crystal  symmetry  functional  remark  result
Ba$_{24}$CrSi$_{7}$O$_{40}$  I$\bar{4}$m2, tetragonal  r²SCAN0  the magnetic order is undecided  total spin moment per formula unit 2.00 μB
TlBrCl  I41  r²SCAN+rVV10  -  magnetic moment 0.00 μB per formula unit
Sc2CrAg  P4/mmm  PBEsol+SOC  another spin order may be lower  magnetic moment 2.03 μB per formula unit
MnGeN$_{2}$  P6$_{3}$/mmc, hexagonal  HSE06  another spin order may be lower  magnetic moment per formula unit 3.02 μB
Li4WO5  P-1  r²SCAN  -  magnetic moment per formula unit 0.00 μB
ZrTaAsS  P3m1, trigonal  r²SCAN+rVV10  -  total spin moment 0.00 μB per formula unit
MnFe$_{2}$Ni  Pmmm, orthorhombic  LDA (VWN)  doubtful; another spin order may be lower  magnetic moment 2.18 μB per formula unit
TiCr$_{3}$CuTe$_{8}$  R3m, rhombohedral  vdW-DF-C09  another spin order may be lower  net magnetic moment 8.00 μB/formula unit
Sc$_{7}$B$_{10}$S$_{2}$  P$\bar{6}$m2, hexagonal  r²SCAN  -  net moment 0.00 μB per formula unit
ZnGaGeAs3  C2221  r²SCAN+rVV10  -  net magnetic moment 0.00 μB per formula unit
BaTa$_{2}$MoO$_{6}$  P$\bar{6}$2m, hexagonal  r²SCAN  -  total magnetic moment per formula unit 0.00 μB
SrCr$_{2}$F$_{8}$  C2/m, monoclinic  r²SCAN  -  total spin moment 0.00 μB per formula unit
Cs$_{2}$Cu$_{3}$Au$_{3}$S$_{4}$  Cm, monoclinic  r²SCAN+rVV10  -  magnetic moment per formula unit 0.00 μB
Mn3CoGe  P213  r²SCAN  the magnetic order is undecided  net moment per formula unit 8.14 μB
MnRu$_{3}$  P6$_{3}$/mmc, hexagonal  r²SCAN  -  net moment 1.2 μB/formula unit
antiperovskite Ti$_{3}$AlN  -  r²SCAN  -  magnetic moment 0.00 μB/formula unit
Ag6MgF12  R-3  r²SCAN  -  total magnetic moment 4.00 μB per formula unit
Pr$_{6}$Fe$_{13}$Pd  I4/mcm, tetragonal  r²SCAN  4f moments left out  net magnetic moment 0.00 μB per formula unit
CdNiC2O6  R-3  r²SCAN  another spin order may be lower  net moment 2.0 μB per formula unit
Cs$_{3}$As$_{2}$Cl$_{9}$  P$\bar{3}$m1, trigonal  r²SCAN+rVV10  -  magnetic moment per formula unit 0.00 μB
CaNi$_{4}$Zn$_{8}$  I4/mmm, tetragonal  r²SCAN  -  magnetic moment 0.00 μB per formula unit
CoNi3W8  Pm-3m  LAK  another spin order may be lower  magnetic moment per formula unit 3.78 μB
HfNb$_{3}$C$_{4}$  R$\bar{3}$m, rhombohedral  r²SCAN  -  magnetic moment 0.00 μB/formula unit
Re$_{7}$Fe  Fm$\bar{3}$m, cubic  HSE06  another spin order may be lower  net moment per formula unit 2.02 μB
Hf3FeCo2N  Fd-3m  r²SCAN  -  net magnetic moment 4.44 μB/formula unit
Ag$_{2}$AuIn$_{5}$Bi  I$\bar{4}$m2, tetragonal  r²SCAN  -  net moment per formula unit 0.00 μB
ZrSnF$_{6}$  Cmme, orthorhombic  r²SCAN+rVV10  -  net magnetic moment 0.00 μB per formula unit
NaCuHf$_{2}$Se$_{5}$  Cmcm, orthorhombic  r²SCAN+rVV10  -  magnetic moment per formula unit 0.00 μB
RbYCdO$_{3}$  Cmcm, orthorhombic  r²SCAN+rVV10  -  magnetic moment per formula unit 0.00 μB
KNaCaBr$_{4}$  Imma, orthorhombic  r²SCAN+rVV10  -  net moment 0.00 μB/formula unit
CsTiO(AsO4)  Pna21  HSE06  -  net moment 0.00 μB/formula unit
CaAu$_{2}$Te$_{2}$  I4$_{1}$/amd, tetragonal  r²SCAN+rVV10  -  total magnetic moment per formula unit 0.00 μB